Formula; Space group; System; Theory; Remark; Result
IrSb2; P2_1/c; substitutional Se on the Sb site (SeSb), site 4e at 0.16 0.64 0.32, in the growth that favours it most; r2SCAN with HSE06 band edges; further charges may be stable; "formation energy with Fermi level at valence band top (charge +1) 0.16 eV; formation energy with Fermi level at valence band top (charge 0) 0.85 eV; formation energy with Fermi level at valence band top (charge -1) 1.35 eV"
Cu2InAlS4; I-4; -; r²SCAN; -; magnetic moment 0.0 μB per atom
ZrPd9Au2; P4/mmm; -; r²SCAN; -; "reflectance (450 nm) 56 %; reflectance (550 nm) 57 %; reflectance (633 nm) 59 %; reflectance (650 nm) 60 %"
PmF3 (promethium fluoride); I4/mmm; -; r²SCAN; -; "nearest neighbours (F–F) 2.47 Å; nearest neighbours (Pm–F) 2.47 Å"
MgTiPt2; Fm-3m; -; r²SCAN; -; magnetic moment 0.0 μB per atom
ordered CuS0.5Te0.5; R3m; -; PET-MAD-S 1.6 (machine-learned potential); -; lowest optical phonon at the zone centre (negative if imaginary) 38.18 cm⁻¹
BiGaGe10O24; Cmm2; -; derived from HSE06 and from an estimate of the branch point (r2SCAN); -; shifted height of the branch point above the conduction-band bottom 0.98 eV
GaAl2N3; I-4m2; (100) surface, 9.4 Å film; DFT-LDA; -; surface electron affinity 3.6 eV